| Compound | Space group | Method | Unit cell volume (24 atoms) [Å³] |
|---|---|---|---|
| Cd6SeS3Te2 | C2, #5 | HSE06 | 698.5 |